First-principles data

Task: estimate the PBEsol result for trigonal Ti2RhAl3 (P3m1, no. 156).
Answer: unit cell volume 93.85 Å³ and number of atoms in the cell 6

Q: What does MACE-MPA-0 (machine-learned potential) give for hexagonal Mg3IrNi2In3 (P-62m, no. 189)?
A: The conventional cell volume is 158.5 Å³ and the number of atoms in the cell is 9.